DFT results

According to MACE-MPA-0 (machine-learned potential), Cd₅S₃SeTe in Imm2, #44 has a volume of the unit cell of 578.5 Å³, a number of formula units Z of 2 and a volume per atom of 28.92 Å³.
At the DFT-PBEsol level, gadolinium oxyselenide (Gd₂O₂Se) in P3̄m1, #164 shows a cell volume V of 87.55 Å³ and a number of atoms in the cell of 5.
At the DFT-HSE06 level, AgY2Sc in P4/mmm shows a unit cell volume (Z = 1) of 107.9 Å³.
According to DFT-r2SCAN, calcium boride (CaB₆) in Pm3̄m, #221 has a unit-cell volume (Z = 1) of 70.86 Å³ and a volume per atom of 10.12 Å³.